Computed values

r2SCAN gives monoclinic strontium niobium arsenide (Sr3Nb2As4) [P21/c] a unit-cell volume of 485.1 Å³, a number of formula units Z of 2 and a volume per atom of 26.95 Å³.

PBEsol gives orthorhombic indium sulfide (In3S) [Imm2] a cell volume (8 atoms) of 202.5 Å³.

r2SCAN+U gives orthorhombic manganese vanadium chloride (MnVCl4) [Imma] a volume of the conventional unit cell of 557.8 Å³, a number of atoms in the cell of 24 and a volume per atom of 23.24 Å³.

r2SCAN+U+rVV10 predicts that Tl2Cu3Br8 [C2/m] has a unit cell volume of 698.6 Å³ and a number of formula units Z of 2.

PBEsol gives hexagonal intermetallic Mg3Y3AuCu2 [P-62m] a cell volume V (9 atoms) of 190.8 Å³.

r2SCAN+rVV10 predicts that trigonal lithium lead sulfide (Li2PbS2) [P-3m1] has a cell volume of 99.85 Å³ and a number of atoms in the cell of 5.

r2SCAN predicts that Cs3Na3Sb2 [P3m1] has a volume of the conventional unit cell (8 atoms) of 351.8 Å³.

PBE gives monoclinic ordered PbS0.25Se0.75 [C2/m] a unit-cell volume of 477.2 Å³ and a number of atoms in the cell of 16.